DFT results

compound, method, result
Ba0.5Ca0.5SnO3/PbZrO3 on Ba0.5Ca0.5SnO3(001), a dielectric-dependent hybrid + spin-orbit coupling, valence-band edge of Ba0.5Ca0.5SnO3 above that of PbZrO3 -1.532 eV; calculated band gap Eg of Ba0.5Ca0.5SnO3 4.005 eV; calculated band gap Eg of PbZrO3 3.384 eV
"Ge–GaSb0.375P0.625 heterointerface, strained to Ge (110)", HSE06 + spin-orbit coupling, valence-band edge of Ge above that of GaSb0.375P0.625 0.318 eV; calculated band gap Eg of Ge 0.716 eV